Task: estimate the r2SCAN+rVV10 result for Pt3CrTe8 (C2/m, No. 12).
Answer: magnetic moment per atom 0.00 μB/atom

Task: estimate the r2SCAN+U result for TiVMoO6 (P42nm, No. 102).
Answer: zz component of the Ti electric-field-gradient tensor in its principal axis system -3.62 ×10²¹ V/m², EFG asymmetry (Ti) 0.66, size of the Ti NMR quadrupolar coupling CQ 21.6 MHz, highest nuclear quadrupole resonance frequency of titanium 4.42 MHz, zz component of the V electric-field-gradient tensor in its principal axis system -6.98 ×10²¹ V/m² and EFG asymmetry (V) 0.31

Q: What does r2SCAN+rVV10 give for CsBi2CuS4 (Cmc21)?
A: The calculated energy band gap is 0.69 eV.

Q: What does r2SCAN+rVV10 with HSE06 band edges give for C replacing As (CAs) in CdInAsS (R3m, No. 160) (in the growth that favours it most)?
A: The formation energy with the Fermi level at midgap is 2.63 eV.

Q: What does HSE give for Ba2CrO4 (P21/m, No. 11)?
A: The calculated energy band gap is 3.46 eV.

Q: What does PBEsol+U give for 2H-BaNiO3?
A: The calculated energy band gap is 1.64 eV.

Task: estimate the r²SCAN result for Nb3MoN3 (Immm, No. 71).
Answer: enthalpy of formation -0.97 eV per atom

Task: estimate the r2SCAN+rVV10 shifted to the HSE06 gap result for RbCrTe2 (P-3m1, No. 164).
Answer: calculated energy difference ΔE (absorption onset minus band gap) 0.71 eV, optical absorption edge at 10 μm⁻¹ (direct transitions only) 1.72 eV, α_dir(589 nm) 33 per μm and ideal solar conversion efficiency of a 0.5 micron thick PV cell without phonon-assisted absorption 14.0 %

Task: estimate the r2SCAN+U result for CrTiAsO6 (P-31c, No. 163) (at 600 K).
Answer: frequency at which the normalised accumulated lattice thermal conductivity reaches 50% 94 cm-1 and frequency at which the normalised accumulated lattice thermal conductivity reaches 90% 250 cm-1

Task: estimate the r²SCAN result for the (1 1 0) L12 Mg3In surface (Pm-3m, No. 221) (top layer a half-occupied layer of Mg, then MgIn).
Answer: surface relaxation Δz of the outer Mg atoms (relative to the slab center, outward positive) -0.13 Å

Q: What does r²SCAN give for the (1 0 0) L12 Ni3Ga surface (top layer 2 Ni, then NiGa and, on the other side, top layer NiGa, then 2 Ni)?
A: The mean surface energy γ is 2.21 J/m² and the mean tensile surface stress τ (in-plane average) is 1.9 N/m.

Task: estimate the r²SCAN result for the (1 1 0) spinel MgGa2O4 surface (Fd-3m, No. 227) (top layer a half-occupied layer of O, then a half-occupied layer of Ga, a half-occupied layer of O and MgGaO2).
Answer: surface formation energy 1.77 J/m²